DFT results

Within r²SCAN, interfacial indium impurity on germanium lattice sites, NiGe(001) on Ge(001) (1.03×10¹⁴ cm⁻²) (remark: the contact is strongly strained; an idealized interface; this method failed its lab check) is found to have an energy change on moving the impurity from the main interface site to a substitutional site in the germanium interior of 0.95 eV, an energy at the substitutional site in the seventh Ge atomic layer relative to the main interface site of 0.88 eV, an energy difference ΔE (substitutional site in the 3rd Ge atomic plane minus main interfacial site) of 0.32 eV, an energy at the substitutional site in the second Ge atomic layer relative to the main interface site of 0.12 eV, a site energy w.r.t. the main interface site (substitutional, 1st Ge atomic layer) of 0.00 eV and a relative energy (substituting for Ge in atomic layer 3 of NiGe, vs. main interface site) of 0.03 eV.
Within r²SCAN, La2NiPt (P21/m) (remark: metallic, and in good metals electrons carry most of the heat) is found to have a B/G of 4.22, a compressional wave velocity of 3.24 km s⁻¹, a v_t of 1.38 km s⁻¹, a v_m of 1.56 km s⁻¹, a Debye characteristic temperature of 160 K and a κ_L,min of 0.40 W/(m K).
Within r2SCAN+U, Mg4W2O9 (C2/c, no. 15) is found to have a bulk modulus of 158 GPa.
Within r2SCAN, harmonic, ordered Sn0.75Si0.25O2 (Immm, no. 71) (element: Si) is found to have a r2SCAN rms vibrational amplitude of Si per Cartesian direction at 298 K of 0.062 Å.
Experiment gives CdS (hexagonal, P63mc) a shear modulus of 15 GPa (polycrystal, 293 K) and a Young's modulus of 42 GPa (293 K, polycrystal average from single-crystal data). zinc-blende CdS was studied in r2SCAN+rVV10, where its G equals 16 GPa and its E equals 44 GPa.
Within r2SCAN+rVV10 and r2SCAN, Sr4GeTe5 (I4) is found to have a k²_max (thickness-shear mode) of 8.6 %, a maximum clamped-film piezoelectric constant e_31,f of 0.95 C m⁻² and a maximum energy harvesting figure of merit of 2.7 GPa.
Within r²SCAN, Ta4NbGe3 (I4/mcm, no. 140) is found to have a ΔE_f of -0.42 eV per atom.
Within r²SCAN, SrYSn6 (P4/mmm, no. 123) is found to have a mean Bader atomic volume of strontium of 18.6 Å^3, a mean Bader atomic volume of yttrium of 17.4 Å^3 and a mean Bader atomic volume of tin of 30.1 Å^3.
The (113) facet of Ni4BeSi (P4/mmm, no. 123) (without spin polarization) was studied in r²SCAN, where its surface formation energy equals 2.20 J m-2.
A bromine atom occupying a selenium lattice site (BrSe) (3-fold site) in Sb3Se4 (R-3m, no. 166) (substituted fraction x = 1/16) was studied in r²SCAN, where its electronic DOS in a window of about ±0.4 eV centered on the Fermi energy equals 0.410 states/eV per atom.
Within r²SCAN, BaLaNi2P2 (P-3m1, no. 164) is found to have an electronic density of states at the Fermi level N(E_F) of 0.35 per eV per atom.
LiBSe2 (I-42d) was studied in DSH, where its calculated band gap equals 3.25 eV.
Within r²SCAN, NaZrVO5 (C2/c) is found to have an E_above_hull of 31 meV/atom, an E_coh per atom of 6.14 eV per atom and a mass density of 3.65 g/cm³.
Within r2SCAN+rVV10, C12H16AuS8 (P1, no. 1) is found to have a σ_abs/V for a small spherical nanoparticle in water at λ = 400–700 nm of 1.3 μm²/μm³ and a σ_abs/V for a small spherical nanoparticle in water at λ = 700–1350 nm of 0.93 μm²/μm³.
Within r²SCAN, Ca4RhO6 (R-3c, no. 167) (300 K) is found to have an a-axis phonon thermal conductivity κ_ph of 3.7 W/(m K), a κ_L along b of 3.7 W/(m K) and a lattice thermal conductivity κ_l in the c direction of 6.1 W/(m K).
Ti3Pd4Sb4 (I-42m, no. 121) was studied in r²SCAN, where its E_above_hull equals 0.0 meV/atom, its E_coh per atom equals 4.35 eV per atom, its mass density equals 7.55 g/cm³ and its spin-orbit-corrected formation energy per atom equals -0.653 eV per atom.
AgInCl4 (P-42c, no. 112) was studied in r2SCAN+rVV10, where its E_above_hull equals 97 meV/atom, its E_coh per atom equals 2.95 eV per atom and its mass density equals 3.54 g/cm³.
LiGe (I41/a, no. 88) was studied in r²SCAN, where its Ge 4s PDOS at E_F (states/eV/Ge atom) equals 0.017 and its Ge 4p PDOS at E_F (states/eV/Ge atom) equals 0.072.
Within r²SCAN, RhIn3 (Cmcm, no. 63) (under 4 GPa) is found to have a volume per atom of 19.9 Å³/atom.
Within r2SCAN+U, KNa2BaFeTi3Si4O18 (P1, no. 1) is found to have an E_above_hull of 9 meV/atom and a mass density of 3.59 g/cm³.
Within r²SCAN, BaAlIrO6 (P312, no. 149) is found to have a hole effective mass m_h* in the (001) plane of 3.4 mₑ and a hole effective mass along c of 5.7 mₑ.
The (112) facet of Ta2AuAl (I4/mmm, no. 139) (outermost layer Ta2AuAl, subsurface Ta2AuAl) was studied in r²SCAN, where its workfunction equals 4.62 eV.
Within HSE12, Ti2Sn (P63/mmc, no. 194) (under biaxial strain of +1.5% in the (0001) plane) is found to have a lowest optical phonon frequency at Γ (imaginary shown as negative) of -95.83 cm⁻¹.
Within r²SCAN, Hf3Zn3C (Fd-3m, no. 227) is found to have a ΔE_f of -0.54 eV per atom.
Within r²SCAN, Ca2YMgSe4 (P2/m, no. 10) is found to have a L* value of 39, a CIE 1976 a* coordinate of -2, a CIELAB b* (+ yellow, − blue) of -10 and a C* (CIELAB color) of 10.
ScZrAu (Cmcm, no. 63) was studied in r²SCAN, where its mass density equals 8.84 g/cm³.
Within HSE06, Te on Cd's site in Cd4Te3S (Pmn21) (site 2a at 0 0.83 0.46) (remark: further charges may be stable) is found to have a (+1/+2) defect level above the top of the valence band of 0.21 eV, a (+1/+2) defect level below the bottom of the conduction band of 1.43 eV, a (0/+1) defect level above the top of the valence band of 0.58 eV, a (0/+1) defect level below the bottom of the conduction band of 1.06 eV, a (−2/0) defect level above the top of the valence band of 1.54 eV and a (−2/0) defect level below the bottom of the conduction band of 0.10 eV.
B2O3-I was studied in r²SCAN (remark: signs depend on the cell's orientation), where its electrooptic constant r11 equals 1.03 pm/V and its electrooptic constant r41 equals -0.28 pm/V.
Within GGA-PBEsol, Pd3Ga2B (Pmm2, no. 25) is found to have a polycrystalline longitudinal sound velocity of 4.911 km s⁻¹, a S-wave velocity of the polycrystalline material of 2.231 km s⁻¹ and a Debye temperature derived from elastic moduli of 313.3 K.
Co3Ga2Ge (Cmmm, no. 65) (sheared by +3.6% between the [100] and [001] axes) was studied in GGA-PBEsol, where its electronic DOS in a window of about ±0.2 eV centered on the Fermi energy equals 0.488 states/eV per atom, its spin polarization near E_F equals 37.79 %, its largest single-site spin moment (m_max) equals 0.532 Bohr magnetons, its strain energy equals 4.180 meV/atom and its shear stress τ equals 3.199 GPa.
Ni2Cu (P-3m1) (+1.5% biaxial strain in the (0001) plane, other dimensions held) was studied in PET-OMat-S (machine-learned potential), where its strain energy equals 6.548 meV/atom and its average of the two in-plane principal stresses (tension taken as positive) equals 6.008 GPa.
SiO2 (Ibam, no. 72) was studied in GGA-PBEsol, where its lowest optical phonon frequency at Γ (imaginary shown as negative) equals -41.18 cm⁻¹.